DFT-HSE06 gives Bi₁₄O₂₄S [#8] a calculated band gap of 3.94 eV. DFT-r2SCAN gives GaZrH [#62] a CIELAB lightness L* of 77, a CIE 1976 a* coordinate of -1, a yellowness (b*) of 2 and a metric chroma C*ab of 2. r²SCAN+rVV10 predicts that Al2Se3 [Imm2] (at 600 K) has a 50% quantile of the κL-weighted phonon frequency distribution for a 100 nm grain size of 66 cm^-1 and a 90% quantile of the κL-weighted phonon frequency distribution for a 100 nm grain size of 128 cm^-1. r²SCAN+rVV10 with HSE06 band edges gives a vacancy on the palladium sublattice in PdGeS₃ [#12] (growth conditions most conducive to defect formation) a formation energy at the VBM for charge state +2 of 1.75 eV, a formation energy at the VBM for charge state +1 of 1.77 eV, a formation energy at the VBM for charge state 0 of 2.21 eV, a formation energy at the VBM for charge state -1 of 3.02 eV and a formation energy at the VBM for charge state -2 of 4.47 eV. r²SCAN+rVV10 predicts that the In₂O₃(0001) (corundum type)/Ir(111) interface (remark: this method failed a lab check: a work of adhesion's change between two substrates) has an interfacial work of separation of 1.23 J/m2, a work of adhesion Wad (at most 2γ_metal) of 1.23 J/m2 and a contact angle (CA) of 125 deg. DFT-r2SCAN predicts that Pt₂IrCa₈ [#8] has a DOS at EF of 0.42 per eV per atom. r²SCAN+rVV10 predicts that Sn₃InSe₄ [#123] has a DOS at EF of 0.17 per eV per atom. DFT-r2SCAN predicts that Cr₂NbB₄ [#71] has a magnetic moment of 0.00 μB/atom. DFT-r2SCAN predicts that Al₁₆FeTi₁₆Hf₁₅ [#164] has a highest magnetic moment on any atom of 3.02 μB, a magnetic polarization J of 0.00 T, a modulus of the electron spin polarization P(EF) of 0.00 % and a min(E_non-FM) − EFM of -47 meV per magnetic atom. vdW-DF2 gives rutile MnF₂ a calculated smallest direct band-gap energy Eg,dir of 2.14 eV. Experimentally, it has a band gap of 9.0 eV (rutile). DFT-PBEsol predicts that InPS₂Se₂ [#1] has a lowest zone-center optical phonon frequency (negative if imaginary) of 60.21 cm^-1, an average ε∞ of 7.000 and a directionally averaged long-wavelength refractive index of 2.646. SevenNet-0 (machine-learned potential) gives InCu2Sn4 [R-3m] a lowest zone-center optical phonon frequency (negative if imaginary) of 33.16 cm^-1.